DFT results

MoNaRbF6 in P-31c, trigonal
functional: r2SCAN+U shifted to the HSE06 gap
ordinary index no at 589 nm (E ⊥ c): 1.46
refractive index for 589 nm light polarised parallel to the c-axis: 1.45

SnZnLa2O6 in R-3, rhombohedral
functional: r2SCAN shifted to the HSE06 gap
ordinary index no at 589 nm (E ⊥ c): 2.11
refractive index for 589 nm light polarised parallel to the c-axis: 2.03

Cs2MnNp2Se6 in C2/m
functional: r2SCAN+rVV10 shifted to the HSE06 gap
RI at 589 nm (vibration direction 27° from a): 2.29
refractive index at 589 nm nearly normal to the ab plane: 2.30
refractive index at 589 nm in a direction 27° from the b axis: 2.76

Cd2BiNaO4 in I-4m2, tetragonal
functional: r2SCAN shifted to the HSE06 gap
ordinary index no at 589 nm (E ⊥ c): 2.90
refractive index for 589 nm light polarised parallel to the c-axis: 2.68

C20H30Li2N2O12 in P-1
functional: r2SCAN+rVV10 shifted to the HSE06 gap
refractive index at 589 nm in a direction 45° from the b axis: 1.65
refractive index at 589 nm in a direction 47° from the b axis: 1.71
RI at 589 nm (vibration direction 38° from a): 1.90

FeP4 in C2221
functional: r2SCAN shifted to the HSE06 gap
na(589 nm): 4.52
index of refraction for b-polarized light (589 nm): 4.17
refractive index for 589 nm light polarised parallel to the c-axis: 4.39

C5H7Cl3O in P21/c
functional: r2SCAN+rVV10 shifted to the HSE06 gap
refractive index (589 nm, 9° from c): 1.65
index of refraction for b-polarized light (589 nm): 1.66
refractive index at 589 nm for light polarized almost perpendicular to the bc plane: 1.68

KNa3Zr2Se6 in C2/m
functional: r2SCAN+rVV10 shifted to the HSE06 gap
refractive index at 589 nm nearly normal to the ab plane: 2.77
index of refraction for b-polarized light (589 nm): 2.93
RI at 589 nm (vibration direction 5° from a): 3.02

Mg2CdO6S in P-1, triclinic
functional: r2SCAN shifted to the HSE06 gap
RI at 589 nm (vibration direction 53° from a): 1.69
refractive index at 589 nm in a direction 49° from the b axis: 1.71
RI at 589 nm (vibration direction 39° from a): 1.76

Sn2NpNiO8 in Cmmm, orthorhombic
functional: r2SCAN+U shifted to the HSE06 gap
na(589 nm): 2.16
index of refraction for b-polarized light (589 nm): 2.13
refractive index for 589 nm light polarised parallel to the c-axis: 2.32

NdPrO2Br2 in P4mm, tetragonal
functional: r2SCAN+rVV10 shifted to the HSE06 gap
ordinary index no at 589 nm (E ⊥ c): 2.14
refractive index for 589 nm light polarised parallel to the c-axis: 2.09

Cs2Rb2ZnAs2 in R-3m
functional: r2SCAN+rVV10 shifted to the HSE06 gap
ordinary index no at 589 nm (E ⊥ c): 2.54
refractive index for 589 nm light polarised parallel to the c-axis: 3.25

HfK4S4 in P-1, triclinic
functional: r2SCAN+rVV10 shifted to the HSE06 gap
refractive index (589 nm, 42° from c): 1.91
refractive index at 589 nm in a direction 24° from the b axis: 1.93
RI at 589 nm (vibration direction 23° from a): 1.95

ZrGaLaO5 in C2/c, monoclinic
functional: r2SCAN shifted to the HSE06 gap
refractive index (589 nm, 27° from c): 1.94
RI at 589 nm (vibration direction 50° from a): 1.98
index of refraction for b-polarized light (589 nm): 2.00

CrAsO4 in Imma, orthorhombic
functional: r2SCAN+U shifted to the HSE06 gap
na(589 nm): 1.82
index of refraction for b-polarized light (589 nm): 1.91
refractive index for 589 nm light polarised parallel to the c-axis: 1.89

MgCd5Cl12 in C2/m
functional: r2SCAN+rVV10 shifted to the HSE06 gap
n(589 nm, E ⊥ ab): 1.83
na(589 nm): 1.87
index of refraction for b-polarized light (589 nm): 1.87

Mo2NiTlO8 in P-3m1, trigonal
functional: r2SCAN+U shifted to the HSE06 gap
ordinary index no at 589 nm (E ⊥ c): 2.38
refractive index for 589 nm light polarised parallel to the c-axis: 2.66

V2BeO6 in C2/c, monoclinic
functional: r2SCAN shifted to the HSE06 gap
refractive index (589 nm, 4° from c): 1.91
index of refraction for b-polarized light (589 nm): 1.99
refractive index at 589 nm for light polarized almost perpendicular to the bc plane: 2.06

TcNiBr6 in P-31m, trigonal
functional: r2SCAN+U+rVV10 shifted to the HSE06 gap
ordinary index no at 589 nm (E ⊥ c): 2.42
refractive index for 589 nm light polarised parallel to the c-axis: 2.63

NiRaF4 in Cmc2_1, orthorhombic
functional: r2SCAN+U shifted to the HSE06 gap
na(589 nm): 1.60
index of refraction for b-polarized light (589 nm): 1.58
refractive index for 589 nm light polarised parallel to the c-axis: 1.60

ULi2S4 in Imma, orthorhombic
functional: r2SCAN shifted to the HSE06 gap + spin-orbit coupling
na(589 nm): 2.59
index of refraction for b-polarized light (589 nm): 3.32
refractive index for 589 nm light polarised parallel to the c-axis: 3.01

Ag2Mg3As3O12 in C2/c, monoclinic
functional: r2SCAN shifted to the HSE06 gap
refractive index (589 nm, 11° from c): 1.81
RI at 589 nm (vibration direction 11° from a): 1.94
index of refraction for b-polarized light (589 nm): 2.05

VMg3O4 in Cmmm, orthorhombic
functional: r2SCAN+U shifted to the HSE06 gap
na(589 nm): 1.84
index of refraction for b-polarized light (589 nm): 1.84
refractive index for 589 nm light polarised parallel to the c-axis: 1.91

Bi2AgS3F in P2_1/m, monoclinic
functional: r2SCAN shifted to the HSE06 gap
RI at 589 nm (vibration direction 51° from a): 3.30
index of refraction for b-polarized light (589 nm): 3.76
refractive index (589 nm, 35° from c): 3.99